Formula  Theory  Remark  Result  expt.
InGaP (In fraction 0.5)/In0.5Al0.25Ga0.25As0.625P0.375 heterojunction on In0.5Al0.25Ga0.25As0.625P0.375(001)  HSE06 + SOC  -  conduction band offset (In0.5Al0.25Ga0.25As0.625P0.375 relative to In0.5Ga0.5P) -0.135 eV; valence band offset (In0.5Ga0.5P relative to In0.5Al0.25Ga0.25As0.625P0.375) -0.0501 eV; computed band gap of In0.5Ga0.5P 1.62 eV; computed band gap of In0.5Al0.25Ga0.25As0.625P0.375 1.43 eV  -
Si/GeSn (Sn fraction 0.0625) heterojunction on Si0.5Ge0.5(110)  HSE06 + SOC  -  conduction band offset (Ge0.9375Sn0.0625 relative to Si) 0.241 eV; valence band offset (Si relative to Ge0.9375Sn0.0625) -0.953 eV; computed band gap of Si 0.975 eV; computed band gap of Ge0.9375Sn0.0625 0.263 eV  -
GaAsSb (Sb fraction 0.5)/AlGaSb (Al fraction 0.25) heterojunction on InAs(001)  HSE06 + SOC  -  conduction band offset (Al0.25Ga0.75Sb relative to GaAs0.5Sb0.5) 0.621 eV; valence band offset (GaAs0.5Sb0.5 relative to Al0.25Ga0.75Sb) -0.022 eV; computed band gap of GaAs0.5Sb0.5 0.299 eV; computed band gap of Al0.25Ga0.75Sb 0.898 eV  -
ZnO/Mg0.125Cd0.0625Zn0.8125O on GaN(10−10)  HSE06 + SOC  -  conduction band offset (Mg0.125Cd0.0625Zn0.8125O relative to ZnO) 0.009 eV; computed band gap of ZnO 2.475 eV; computed band gap of Mg0.125Cd0.0625Zn0.8125O 2.544 eV  -
AlAsP (P fraction 0.125)/Al0.875Ga0.125As0.8125P0.1875 heterojunction on In0.0625Ga0.9375As(001)  HSE06 + SOC  -  conduction band offset (Al0.875Ga0.125As0.8125P0.1875 relative to AlAs0.875P0.125) 0.025 eV; valence band offset (AlAs0.875P0.125 relative to Al0.875Ga0.125As0.8125P0.1875) -0.053 eV; computed band gap of AlAs0.875P0.125 1.929 eV; computed band gap of Al0.875Ga0.125As0.8125P0.1875 1.901 eV  -
CdMgTe (Cd fraction 0.5)/MgTe heterojunction on CdTe(001)  HSE06 + SOC  -  conduction band offset (MgTe relative to Cd0.5Mg0.5Te) 0.540 eV; valence band offset (Cd0.5Mg0.5Te relative to MgTe) 0.345 eV; computed band gap of Cd0.5Mg0.5Te 2.049 eV; computed band gap of MgTe 2.935 eV  -
Hg0.125Zn0.875S0.3125Se0.6875/Zn0.4375Cd0.5625S on Zn0.4375Cd0.5625S(001)  HSE06 + SOC  -  conduction band offset (Zn0.4375Cd0.5625S relative to Hg0.125Zn0.875S0.3125Se0.6875) -0.155 eV; valence band offset (Hg0.125Zn0.875S0.3125Se0.6875 relative to Zn0.4375Cd0.5625S) 0.631 eV; computed band gap of Hg0.125Zn0.875S0.3125Se0.6875 2.036 eV; computed band gap of Zn0.4375Cd0.5625S 2.512 eV  -
AlAs0.625Sb0.375/GaAs0.4375Sb0.5625 on InP(001)  HSE06 + SOC  -  conduction band offset (GaAs0.4375Sb0.5625 relative to AlAs0.625Sb0.375) -0.252 eV; valence band offset (AlAs0.625Sb0.375 relative to GaAs0.4375Sb0.5625) -0.578 eV; computed band gap of AlAs0.625Sb0.375 1.523 eV; computed band gap of GaAs0.4375Sb0.5625 0.693 eV  -
ZnO/MgZnO (Mg fraction 0.1875) heterojunction on ZnO(10−10)  HSE06 + SOC  -  conduction band offset (Mg0.1875Zn0.8125O relative to ZnO) 0.232 eV; computed band gap of ZnO 2.471 eV; computed band gap of Mg0.1875Zn0.8125O 2.844 eV  -
CdSeTe (Te fraction 0.75)/CdMgTe (Cd fraction 0.0625) heterojunction on CdS0.25Te0.75(001)  HSE06 + SOC  -  conduction band offset (Cd0.0625Mg0.9375Te relative to CdSe0.25Te0.75) 1.186 eV; valence band offset (CdSe0.25Te0.75 relative to Cd0.0625Mg0.9375Te) 0.526 eV; computed band gap of CdSe0.25Te0.75 1.132 eV; computed band gap of Cd0.0625Mg0.9375Te 2.844 eV  -
In0.125Al0.625Ga0.25N/In0.1875Al0.8125N on GaN(0001)  HSE06 + SOC  -  conduction band offset (In0.1875Al0.8125N relative to In0.125Al0.625Ga0.25N) -0.053 eV; computed band gap of In0.125Al0.625Ga0.25N 3.817 eV  -
Al0.875Ga0.125N/Al0.75Ga0.25N on AlN(10−10)  HSE06 + SOC  -  conduction band offset (Al0.75Ga0.25N relative to Al0.875Ga0.125N) -0.186 eV; computed band gap of Al0.875Ga0.125N 5.297 eV; computed band gap of Al0.75Ga0.25N 4.989 eV  -
PbZrO3/LaScO3 on SrSnO3(001)  a dielectric-dependent hybrid + SOC  this method failed a lab check: barrier for electrons  conduction band offset (LaScO3 relative to PbZrO3) 1.936 eV  -
Ba0.5Ca0.5TiO3/Ba0.5Pb0.5SnO3 heterojunction on KTaO3(001)  a dielectric-dependent hybrid + SOC  this method failed a lab check: barrier for electrons  conduction band offset (Ba0.5Pb0.5SnO3 relative to Ba0.5Ca0.5TiO3) -0.122 eV  -
AlGaN (Al fraction 0.5625)/AlGaN (Al fraction 0.125) heterojunction on GaN(0001)  HSE06 + SOC  -  conduction band offset (Al0.125Ga0.875N relative to Al0.5625Ga0.4375N) -0.518 eV; computed band gap of Al0.5625Ga0.4375N 4.217 eV; computed band gap of Al0.125Ga0.875N 3.466 eV  -
InAs/InP heterojunction on InP(001)  HSE06 + SOC  -  conduction band offset (InP relative to InAs) 0.485 eV; valence band offset (InAs relative to InP) 0.581 eV; computed band gap of InAs 0.319 eV; computed band gap of InP 1.384 eV  the interface of InP with InAs: conduction band offset = 0.5 eV (InP's edge is the higher)